DFT results

r²SCANh run on monoclinic MgZn7Ta8O28 (space group C2) finished: net moment = 0.00 μB/formula unit
r²SCAN0 run on monoclinic Mg8(TeO4)(SO4)7 (space group Cm) finished: net magnetic moment = 0.00 μB/formula unit
rev-vdW-DF2 run on monoclinic LiBrO4 (space group P2/c) finished: magnetic moment = 0.00 μB/formula unit
GGA-PBEsol run on cubic FeIr7 (space group Fm-3m) finished: net moment per formula unit = 0.00 μB
r²SCAN run on trigonal CoRu3 (space group P-3m1) (remark: the magnetic order is undecided) finished: total spin moment per formula unit = 0.00 μB
r²SCAN run on triclinic ScTa3N6 (space group P1) finished: magnetic moment = 0.00 μB per formula unit
r²SCAN run on orthorhombic CoScTe (space group Pnma) finished: magnetic moment = 0.00 μB/formula unit
r²SCAN run on orthorhombic ErCoSi2 (space group Cmcm) (remark: 4f moments left out) finished: magnetic moment = 0.00 μB per formula unit
r²SCAN run on tetragonal ReMnRh3 (space group I4mm) finished: magnetic moment = 0.00 μB/formula unit
r²SCAN+rVV10 run on Nb2Se3 (space group P21/m) finished: magnetic moment = 0.00 μB/formula unit
HSE06 run on monoclinic Mo2Ru7Co3 (space group Pm) (remark: doubtful: the cells may be in different spin or electronic states, so their differences needn't come from the stated change; another spin order may be lower) finished: magnetic moment = 5.04 μB/formula unit
r²SCANh run on Ba2Cu2O3 (space group C2/m) finished: net magnetic moment = 0.00 μB/formula unit